First-principles data

tetragonal Br1 Cl5 Cs2 Si1 (No. 107) was studied in r²SCAN+rVV10 shifted to the HSE06 gap, where its direct absorption onset at α = 1 μm⁻¹ equals 4.57 eV, its theoretical excess of the optical onset over the energy gap equals 0.58 eV, its direct absorption onset at α = 10 μm⁻¹ equals 5.77 eV, its α_dir(589 nm) equals 0.00 per μm and its ideal PCE at 0.5 μm absorber thickness (direct transitions only) equals 0.0 %.
triclinic C16H28MnN10O10 (No. 2) was studied in r²SCAN+rVV10 shifted to the HSE06 gap, where its direct absorption onset at α = 1 μm⁻¹ equals 5.40 eV, its theoretical excess of the optical onset over the energy gap equals 1.12 eV, its direct absorption onset at α = 10 μm⁻¹ equals 6.65 eV, its α_dir(589 nm) equals 0.00 per μm and its ideal PCE at 0.5 μm absorber thickness (direct transitions only) equals 0.0 %.
Within r²SCAN+rVV10 shifted to the HSE06 gap, orthorhombic Na2(NH3)3BC3N3 (No. 36) is found to have a direct absorption onset at α = 1 μm⁻¹ of 3.53 eV, a theoretical excess of the optical onset over the energy gap of 0.28 eV, a direct absorption onset at α = 10 μm⁻¹ of 4.18 eV, an α_dir(589 nm) of 0.00 per μm and an ideal PCE at 0.5 μm absorber thickness (direct transitions only) of 1.3 %.
Within r²SCAN shifted to the HSE06 gap, rhombohedral indium trifluoride (No. 167) is found to have a direct absorption onset at α = 1 μm⁻¹ of 6.71 eV, a theoretical excess of the optical onset over the energy gap of 0.26 eV, a direct absorption onset at α = 10 μm⁻¹ of 7.21 eV, an α_dir(589 nm) of 0.00 per μm and an ideal PCE at 0.5 μm absorber thickness (direct transitions only) of 0.0 %.